First-principles data

When Ca5Ag12Zn2 (C2/m) is calculated with r²SCAN, the formation energy relative to the convex hull is 79 meV atom⁻¹, the atomization energy per atom is 2.69 eV per atom, the Fermi-level density of states is 0.38 per eV per atom, the band-structure Sommerfeld coefficient γ<sub>band</sub> is 17.1 mJ/(mol K²) and the theoretical density is 6.67 g/cm³.
We ran r²SCAN on Mg6AgZn (I4/mmm) and found that its formation energy relative to the convex hull is 42 meV atom⁻¹, its atomization energy per atom is 1.88 eV per atom, its Fermi-level density of states is 0.30 per eV per atom, its band-structure Sommerfeld coefficient γ<sub>band</sub> is 5.68 mJ/(mol K²) and its theoretical density is 3.30 g/cm³.
We ran r²SCAN on Cu5Sn4 with Pb on 2 of 12 Sn sites and found that its (V<sub>compound</sub> − V<sub>elements</sub>)/V<sub>elements</sub> is -5.74 %, its formation energy is -0.00362 eV/atom and its energy above the convex hull of competing phases is 0.035 eV/atom.
When Sc<sub>3</sub>NiGa<sub>3</sub>Ge<sub>2</sub> (P-62m) is calculated with PBEsol+DMFT, the Sommerfeld coefficient γ is 10.377 mJ/(mol K²).
When Nb<sub>6</sub>InSn (Pm-3) is calculated with PBEsol+DMFT, the Sommerfeld coefficient γ is 40.688 mJ/(mol K²).
We ran r²SCAN on Pd<sub>20</sub>Sb<sub>7</sub> in which platinum replaces 6 of 20 palladium atoms and found that its (V<sub>compound</sub> − V<sub>elements</sub>)/V<sub>elements</sub> is -13.6 %, its formation energy is -0.390 eV/atom and its energy above the convex hull of competing phases is 0.00016 eV/atom.
When Sr8CuAg2 (Cm) is calculated with r²SCAN, the formation energy relative to the convex hull is 95 meV atom⁻¹, the atomization energy per atom is 2.21 eV per atom, the Fermi-level density of states is 0.73 per eV per atom, the band-structure Sommerfeld coefficient γ<sub>band</sub> is 18.8 mJ/(mol K²) and the theoretical density is 3.51 g/cm³.
When La<sub>3</sub>IrAl<sub>3</sub>Ge<sub>2</sub> (P-62m) is calculated with r²SCAN, the formation energy relative to the convex hull is 50 meV atom⁻¹, the atomization energy per atom is 5.03 eV per atom, the Fermi-level density of states is 0.27 per eV per atom, the band-structure Sommerfeld coefficient γ<sub>band</sub> is 5.76 mJ/(mol K²), the theoretical density is 6.83 g/cm³ and the formation energy with SOC is -0.872 eV per atom.
We ran r²SCAN on BaSrIn (C2/m) and found that its formation energy relative to the convex hull is 53 meV atom⁻¹, its atomization energy per atom is 2.46 eV per atom, its Fermi-level density of states is 0.41 per eV per atom, its band-structure Sommerfeld coefficient γ<sub>band</sub> is 2.85 mJ/(mol K²) and its theoretical density is 3.92 g/cm³.
We ran PBEsol+DMFT on FeAuZn (P4/nmm) and found that its Sommerfeld coefficient γ is 41.40 mJ/(mol K²).
We ran r²SCAN on Au<sub>2</sub>Al co-doped with Ag (5 of 16 Au sites) and Zn (4 of 8 Al sites) and found that its (V<sub>compound</sub> − V<sub>elements</sub>)/V<sub>elements</sub> is -2.02 %, its formation energy is -0.2211 eV/atom and its energy above the convex hull of competing phases is 0.0054 eV/atom.
When Ba2Pd4AgIn3 (P-4m2) is calculated with r²SCAN, the formation energy relative to the convex hull is 49 meV atom⁻¹, the atomization energy per atom is 3.65 eV per atom, the Fermi-level density of states is 0.48 per eV per atom, the band-structure Sommerfeld coefficient γ<sub>band</sub> is 11.3 mJ/(mol K²) and the theoretical density is 7.86 g/cm³.
When ScSnO2 (R-3m) is calculated with r2SCAN, harmonic, at constant volume, the constant-volume heat capacity at 298 K (r2SCAN, harmonic approximation) is 83.2 J/(mol K).
When Cu13Al3 (Amm2) is calculated with r2SCAN, quasi-harmonic to first order, at constant pressure, with the electrons' part, if any, the heat capacity at constant pressure at 300 K (r2SCAN) is 386 J/(mol K).
When AgZnGaSe3 (Cm) is calculated with r2SCAN+rVV10, the vib. entropy (50 K) is 40.8 J/(mol K), the vib. entropy (100 K) is 96.0 J/(mol K), the vib. entropy (200 K) is 180.0 J/(mol K), the vib. entropy (298 K) is 235.2 J/(mol K), the vib. entropy (600 K) is 337.2 J/(mol K) and the vib. entropy (1000 K) is 412.8 J/(mol K).
When Sc<sub>5</sub>RuIn<sub>2</sub> (Pbam) is calculated with r²SCAN, the formation energy relative to the convex hull is 53 meV atom⁻¹, the atomization energy per atom is 4.38 eV per atom, the Fermi-level density of states is 0.66 per eV per atom, the band-structure Sommerfeld coefficient γ<sub>band</sub> is 12.48 mJ/(mol K²) and the theoretical density is 5.36 g/cm³.
When BiIn<sub>2</sub>S<sub>4</sub> (P4/nnc) is calculated with r2SCAN+rVV10, the constant-volume heat capacity at 50 K is 58.8 J/(mol K), the constant-volume heat capacity at 100 K is 104.3 J/(mol K), the constant-volume heat capacity at 200 K is 147.7 J/(mol K), the constant-volume heat capacity at 298 K is 161.0 J/(mol K), the constant-volume heat capacity at 600 K is 170.8 J/(mol K) and the constant-volume heat capacity at 1000 K is 173.6 J/(mol K).
We ran PBEsol+DMFT on LaNi2Ga2 (I4/mmm) (on the lattice of LaAg2Ga2) and found that its Sommerfeld coefficient γ is 11.980 mJ/(mol K²).
We ran PBEsol+DMFT on NbCo<sub>2</sub>Pt (Fm-3m) and found that its Sommerfeld coefficient γ is 41.28 mJ/(mol K²).
We ran r²SCAN on La<sub>2</sub>Pt<sub>4</sub>Ga<sub>3</sub>P (P-4m2) and found that its formation energy relative to the convex hull is 63 meV atom⁻¹, its atomization energy per atom is 5.33 eV per atom, its Fermi-level density of states is 0.55 per eV per atom, its band-structure Sommerfeld coefficient γ<sub>band</sub> is 12.9 mJ/(mol K²), its theoretical density is 11.26 g/cm³ and its formation energy with SOC is -1.064 eV per atom.
When BaCu4S4 (I4/m) is calculated with r²SCAN, the formation energy relative to the convex hull is 14 meV atom⁻¹, the atomization energy per atom is 4.03 eV per atom, the Fermi-level density of states is 0.53 per eV per atom, the band-structure Sommerfeld coefficient γ<sub>band</sub> is 11.25 mJ/(mol K²) and the theoretical density is 5.09 g/cm³.
When YTi<sub>2</sub>Mn<sub>3</sub> (P4/mmm) is calculated with PBEsol+DMFT, the Sommerfeld coefficient γ is 53.298 mJ/(mol K²).
We ran PBEsol+DMFT on Ti<sub>3</sub>Al (P6<sub>3</sub>/mmc) and found that its Sommerfeld coefficient γ is 7.828 mJ/(mol K²).
When LaSbTe<sub>3</sub> (Cmcm) is calculated with PET-MAD, harmonic, at constant volume, on a structure that the potential relaxed and DFT didn't, the harmonic phonon heat capacity at 298 K calculated with a machine-learned potential is 122.5 J/(mol K).